Computed values

Within WC, In4GaP4As (I-4m2, #119) is found to have a unit-cell volume (20 atoms) of 505.9 Å³.

Within LDA, Al5P4Sb (R3m, #160) is found to have a unit-cell volume (hexagonal axes, 30 atoms) of 644.6 Å³.

Y2MoO5 (P2/m, #10) was studied in r2SCAN, where its unit-cell volume (32 atoms) equals 422.4 Å³.

Within LDA, TiSn3S8 (R-3m, #166) is found to have a unit-cell volume (hexagonal axes) of 770.2 Å³, a number of formula units Z of 3 and a volume per atom of 21.39 Å³.

HfSeS2 (P21/m) was studied in HSE06+D3, where its unit-cell volume (Z = 2) equals 166.2 Å³ and its volume per atom equals 20.78 Å³.

Mn3Co3GaSi (P4mm) was studied in optB86b-vdW, where its unit-cell volume (Z = 1) equals 89.91 Å³ and its volume per atom equals 11.24 Å³.

Within r2SCANh, ZnInAsTe (R3m) is found to have a unit-cell volume (hexagonal axes, 12 atoms) of 341.2 Å³.

Within PBE, KAuSn2Sb (I4mm, #107) is found to have a unit-cell volume (10 atoms) of 297.1 Å³.

Within HSE06+D3, LaCl2Br (R-3m, #166) is found to have a unit-cell volume (hexagonal axes, 24 atoms) of 674.7 Å³.

wurtzite BP was studied in r2SCAN, where its unit-cell volume equals 46.72 Å³ and its number of formula units Z equals 2.

V3Cu2 (I4/mmm) was studied in HSE06, where its unit-cell volume equals 125.5 Å³, its number of formula units Z equals 2 and its volume per atom equals 12.55 Å³.

Within r2SCAN, Nb2VO4 (P-3m1, #164) is found to have a unit-cell volume of 79.73 Å³ and a number of atoms in the cell of 7.

ZrWSn2Se8 (C2/m) was studied in r2SCAN+D3(BJ)-ATM, where its unit-cell volume equals 624.8 Å³, its number of atoms in the cell equals 24 and its volume per atom equals 26.03 Å³.

Within r2SCAN, alpha-KTe is found to have a unit-cell volume of 517.8 Å³, a number of atoms in the cell of 12 and a volume per atom of 43.15 Å³.

Within r2SCAN, ZrCo6Ge6 (P6/mmm, #191) is found to have a unit-cell volume of 167.7 Å³ and a number of formula units Z of 1.

MgSn4Se5 (C2/m, #12) was studied in r2SCAN, where its unit-cell volume (Z = 2) equals 526.5 Å³.

GeH (I2_13, #199) was studied in r2SCAN, where its unit-cell volume equals 266.2 Å³ and its number of atoms in the cell equals 16.

Ag5Ge (C2/m, #12) was studied in BLYP, where its unit-cell volume (12 atoms) equals 228.6 Å³ and its volume per atom equals 19.05 Å³.

Within r2SCAN, LaAg2Zn2 (I4/mmm, #139) is found to have a unit-cell volume of 208.0 Å³, a number of atoms in the cell of 10 and a volume per atom of 20.80 Å³.

Within PBEsol, TiNb5Co16Al2 (Fmmm, #69) is found to have a unit-cell volume (Z = 4) of 1136 Å³ and a volume per atom of 11.84 Å³.

BaTi2Cr2O9 (Pmmn, #59) was studied in PBE+U, where its unit-cell volume equals 346.4 Å³ and its number of formula units Z equals 2.

Within SevenNet-0 (machine-learned potential), anti-CdI2-type Ti2O (P-3m1) is found to have a unit-cell volume of 37.00 Å³, a number of atoms in the cell of 3 and a volume per atom of 12.33 Å³.

orthorhombic PtSi was studied in HISS, where its unit-cell volume equals 118.0 Å³, its number of atoms in the cell equals 8 and its volume per atom equals 14.75 Å³.

Within SevenNet-l3i5 (machine-learned potential), Hg4STe3 (Pmm2) is found to have a unit-cell volume of 273.9 Å³ and a number of formula units Z of 1.